Within HSE06, a substitutional fluorine impurity at the oxygen site in eulytine-type Bi₄Ge₃O₁₂ (remark: further charges may be stable) is found to have an E(+1/−1) - E_VBM of 3.22 eV and an E_CBM - E(+1/−1) of 1.74 eV. Within r2SCAN, CsRe(H3PO4)(HPO4)2 in P-1 is found to have a magnitude of the Re spin magnetic moment with spin-orbit coupling of 0.65 μ_B. CaO₄Sc₂ in No. 62 (300 K) was studied in r2SCAN, where its median group velocity v_g of the heat carriers in the direction of maximum thermal conductivity equals 3.2 km/s and its median phonon scattering time for heat-carrying modes in the direction of best heat conduction equals 2.5 ps. Within r2SCAN, AgF₄La in No. 123 is found to have a theoretical bandgap energy of 3.27 eV. Measurements on CaO3Ti (orthorhombic, Pnma) find a refractive index of 2.33 (at 589 nm). Within HSE06, cubic CaO₃Ti in No. 221 is found to have a threshold energy for strong absorption (10 per micrometer) of 4.226 eV, a R at 589 nm of 14.09 %, a refractive index at a wavelength of 589 nm of 2.202, an extinction coefficient κ (λ = 589 nm) of 0.000 and a refractive index at a wavelength of 193 nm of 2.376. NbTa₂W₂ in No. 107 was studied in PBEsol, where its lowest zone-center optical phonon frequency (negative if imaginary) equals 80.86 cm^-1, its 300 K lattice-scattering resistivity in the basal plane equals 7.725 μΩ·cm, its c-axis electron-phonon resistivity at 300 K equals 11.46 μΩ·cm, its electron-phonon coupling constant λ equals 0.498 and its electron MFP at 300 K equals 8.482 nm. HfNp₂S₆Tl₂ in No. 12 was studied in r2SCAN+rVV10, where its spacing between the uppermost valence band and the next one of like spin equals 0.00 eV. Within HSE06, the (110) surface of RbAuC2 in P4/mmm (6.3 Å film) is found to have a nearest-neighbor distance averaged over all atoms of 1.912 Å, a geometric slab thickness excluding atomic radii of 3.209 Å and a shortest interatomic distance d_min of 1.236 Å. Within r2SCAN, GaMn₄V₅ in No. 123 is found to have a distance between the nearest vanadium and manganese atoms of 2.56 Å and a distance between the nearest vanadium and gallium atoms of 2.67 Å. PS₂Sc₆Se₃ in No. 12 was studied in r2SCAN, where its 3p-projected electron count per S site in the occupied bands equals 4.8 and its barycentre of the filled part of the S 3p band referenced to the Fermi energy equals -5.64 eV. Within r2SCAN, AgCa₂Ga₇ in No. 115 is found to have an ε′(633 nm) of -0.29 and an imaginary permittivity ε″ at 633 nm of 28. Within r2SCAN, double perovskite Ba₂NaO₆Re is found to have an average electron effective mass of 1.10 m₀. Within r2SCAN, Ir₃Si₄Sr₂Zn in No. 115 is found to have a B_0 of 130 GPa. Within r2SCAN, GeMnRh in No. 62 is found to have a 4p-projected electron count per Ge site in the occupied bands of 3.1 and a barycentre of the filled part of the Ge 4p band referenced to the Fermi energy of -4.12 eV. Within r2SCAN, Ba₂LaO₆Os in No. 225 is found to have a theoretical smallest valence-to-conduction band separation at the same k-point of 1.08 eV and a theoretical energy gap including spin-orbit interaction of 0.82 eV. Ba₂Bi₃Sn in No. 62 was studied in r2SCAN+rVV10, where its Ba 5d partial density of states at the Fermi level per eV per Ba atom equals 0.20, its Sn 5s partial density of states at the Fermi level per eV per Sn atom equals 0.081, its Sn 5p partial density of states at the Fermi level per eV per Sn atom equals 0.29, its Bi 6s partial density of states at the Fermi level per eV per Bi atom equals 0.021 and its Bi 6p partial density of states at the Fermi level per eV per Bi atom equals 0.34.